compound & space group & theory & net magnetization [μB per atom] \\
\hline
tetragonal ZrNBr & P4/nmm, No. 129 & r2SCAN+rVV10 & 0.00 \\